skippenite (Bi2TeSe2) (R-3m), (0001) facet, top layer Se, then Bi, from the bulk band edges
functional: r2SCAN+rVV10
E_vac − E_VBM: 5.79 eV